Calculated properties

| Formula | Symmetry | Functional | Remark | Energy per atom referenced to the I-4m2 structure [meV per atom] |
|---|---|---|---|---|
| FeCo2Rh | I4/mmm, tetragonal | BLYP | doubtful: it includes the strain energy of another functional's geometry | 2.03 |